KLiBe$_2$F$_6$ in No. 1 / r2SCAN+rVV10 / net moment: 0.00 μB/formula unit
YbI$_2$ in No. 186 / r2SCAN+rVV10 / net moment: 0.00 μB/formula unit
Mg$_3$V$_2$O$_8$ in No. 64 / DFT (r2SCAN) / net moment: 0.00 μB/formula unit
Rb$_2$PtSb$_2$ in No. 63 / r2SCAN+rVV10 / net moment: 0.00 μB/formula unit